Formula  Space group  Theory  Result
orthorhombic CdRb2GeSe4  Fddd, No. 70  r2SCAN  E_form -0.96 eV per atom
monoclinic TaPdBO6  P2/m, No. 10  r2SCAN  calculated energy band gap 1.29 eV